## Ga5N2AsSb2 [R3m]
PBEsol results
conventional cell volume (hexagonal axes, 30 atoms): 599.0 Å³

## VIr [P21/m]
PET-OMAD-S (machine-learned potential) results
remark: doubtful
conventional cell volume (Z = 2): 53.68 Å³